Simulation summary

r²SCAN predicts that LaThCo4B4 (F222) has a magnetization M of 0.00 μB per atom.
HSE12 predicts that TiPt3Se6Te2 (#156) (cell parameters taken from HfPt3Se6Te2) (remark: doubtful: the k-mesh, or the interpolation on it, may be too coarse) has a magnetization M of 0.01 μB per atom.